{"formula": "orthorhombic SrGaP", "sg": "Pnma, no. 62", "xc": "PBEsol", "unit cell volume [Å³]": 282.3, "number of formula units Z": 4}
{"formula": "hexagonal Mn4AgC2As", "sg": "P-6m2, no. 187", "xc": "r²SCAN+rVV10", "unit cell volume [Å³]": 93.53, "number of formula units Z": 1, "volume per atom [Å³]": 11.69}
{"formula": "cubic Fe2Pd", "sg": "Fd-3m, no. 227", "xc": "r2SCAN", "unit cell volume [Å³]": 313.2, "number of formula units Z": 8}
{"formula": "LaAgSe2", "sg": "P2/m", "xc": "PET-OMat-S (machine-learned potential)", "unit cell volume (8 atoms) [Å³]": 233.6}
{"formula": "hexagonal KCu4In6", "sg": "P-6m2, no. 187", "xc": "PBEsol", "unit cell volume [Å³]": 223.2, "number of atoms in the cell": 11, "volume per atom [Å³]": 20.29}
{"formula": "rhombohedral SrSiF6", "sg": "R-3m, no. 166", "xc": "r2SCAN", "unit cell volume (hexagonal axes, Z = 3) [Å³]": 279.1}
{"formula": "rhombohedral MgZn6S7", "sg": "R3m, no. 160", "xc": "PBEsol", "unit cell volume (hexagonal axes) [Å³]": 826.3, "number of atoms in the cell": 42}
{"formula": "monoclinic NaSr2RuO6", "sg": "P21/c, no. 14", "xc": "PBE", "unit cell volume (Z = 2) [Å³]": 275.4, "volume per atom [Å³]": 13.77}
{"formula": "orthorhombic ordered SnS0.25Se0.375Te0.375", "sg": "Pmm2, no. 25", "xc": "PBE", "unit cell volume (16 atoms) [Å³]": 476.3}
{"formula": "Ir2GaAl", "sg": "P4/mmm", "xc": "vdW-DF-cx", "unit cell volume [Å³]": 54.69, "number of formula units Z": 1, "volume per atom [Å³]": 13.67}
{"formula": "monoclinic ordered Cd0.25Hg0.25Zn0.5Se", "sg": "Cm, no. 8", "xc": "HSE06", "unit cell volume (16 atoms) [Å³]": 417.2}
{"formula": "rock-salt LiBr", "sg": "Fm-3m, no. 225", "xc": "PBEsol", "unit cell volume (8 atoms) [Å³]": 158.6, "volume per atom [Å³]": 19.83}
{"formula": "hexagonal ordered Cd0.5Zn0.5Te", "sg": "P63mc, no. 186", "xc": "AM05", "unit cell volume [Å³]": 254.8, "number of atoms in the cell": 8}
{"formula": "tetragonal B2SbP", "sg": "P-4m2, no. 115", "xc": "MS2", "unit cell volume (4 atoms) [Å³]": 57.76}
{"formula": "Ag2CO3", "sg": "P21/m", "xc": "PBEsol", "unit cell volume [Å³]": 148.2, "number of atoms in the cell": 12, "volume per atom [Å³]": 12.35}
{"formula": "monoclinic LaYCo2C2", "sg": "Cm, no. 8", "xc": "r2SCAN", "unit cell volume (12 atoms) [Å³]": 200.6}
{"formula": "orthorhombic TiTaRu2", "sg": "Pmma, no. 51", "xc": "MACE-MPA-0 (machine-learned potential)", "unit cell volume (8 atoms) [Å³]": 121.4}
{"formula": "hexagonal MoSSe", "sg": "P-6m2, no. 187", "xc": "LDA", "unit cell volume [Å³]": 108.3, "number of formula units Z": 2}
{"formula": "BaIn2P2", "sg": "P63/mmc", "xc": "LDA", "unit cell volume (Z = 2) [Å³]": 268.2}
{"formula": "tetragonal Sr2LaNbO6", "sg": "I4/m, no. 87", "xc": "PBEsol", "unit cell volume (20 atoms) [Å³]": 298.3}
{"formula": "orthorhombic LaTaO4", "sg": "Pbcm, no. 57", "xc": "r²SCAN+rVV10", "unit cell volume (24 atoms) [Å³]": 329.3}
{"formula": "tetragonal Fe2Co2Au3", "sg": "I4mm, no. 107", "xc": "PET-OMat-S (machine-learned potential)", "unit cell volume (14 atoms) [Å³]": 201.0}
{"formula": "trigonal RbAl(HPO3)2", "sg": "P-3m1, no. 164", "xc": "r2SCAN", "unit cell volume (12 atoms) [Å³]": 166.3}
{"formula": "hexagonal NbMoS4", "sg": "P-6m2, no. 187", "xc": "r²SCAN+rVV10", "unit cell volume [Å³]": 112.1, "number of atoms in the cell": 6, "volume per atom [Å³]": 18.69}
{"formula": "rhombohedral SbI3", "sg": "R-3, no. 148", "xc": "PBE+D3", "unit cell volume (hexagonal axes) [Å³]": 962.6, "number of atoms in the cell": 24}
{"formula": "tetragonal ordered Mg0.75Zn0.25Se0.5S0.5", "sg": "P4/mmm, no. 123", "xc": "PBE+D3", "unit cell volume [Å³]": 152.2, "number of atoms in the cell": 8, "volume per atom [Å³]": 19.03}
{"formula": "SnAs", "sg": "I4/mmm", "xc": "LDA", "unit cell volume [Å³]": 90.99, "number of atoms in the cell": 4}
{"formula": "trigonal Cd3STe2", "sg": "P31m, no. 157", "xc": "PET-OMat-S+D3(BJ) (machine-learned potential)", "unit cell volume [Å³]": 375.1, "number of formula units Z": 2}
{"formula": "orthorhombic NiAg5", "sg": "Cmmm, no. 65", "xc": "r2SCAN", "unit cell volume [Å³]": 193.2, "number of atoms in the cell": 12}
{"formula": "rhombohedral K2Eu(CO3)2", "sg": "R-3m, no. 166", "xc": "r2SCAN", "unit cell volume (hexagonal axes) [Å³]": 489.1, "number of formula units Z": 3}
{"formula": "trigonal NaTl3W2O8", "sg": "P-3m1, no. 164", "xc": "r2SCAN", "unit cell volume (Z = 1) [Å³]": 251.2}
{"formula": "tetragonal ScAg2Ga", "sg": "P4/mmm, no. 123", "xc": "r2SCAN", "unit cell volume [Å³]": 73.98, "number of formula units Z": 1}